First-principles data

* SrCa7Mn6Al2O20 (#1): r2SCAN+U energy above the hull (EAH) 77 meV per atom, ρ_calc 4.08 g/cm3
* Rb2PmYSe4 (#10): r2SCAN+rVV10 (remark: 4f levels left out) energy above the hull (EAH) 3 meV per atom, ρ_calc 4.83 g/cm3